crystal & symmetry & case & theory & remark & mean lattice thermal conductivity at 300 K by the Boltzmann equation in HSE06 [W/(m K)] & lattice thermal conductivity in HSE06 at 300 K in the worst direction [W/(m K)] & ratio of the lattice thermal conductivity in HSE06 at 300 K in the best direction to that in the worst \\
\hline
MnGaO3 & Pmma, no. 51 & temperature: 300 & Boltzmann equation in the hybrid HSE06 & without scattering by spins & 8.25 & 4.70 & 3.2 \\